First-principles data

HSE predicts that KBeB$_3$C$_2$ [No. 19] has a calculated band gap of 1.62 eV.
MS2 predicts that the Hf-Ag-In compound HfAg$_2$In [No. 225] (on the lattice of HfCu2In) has a calculated band gap of 0.00 eV.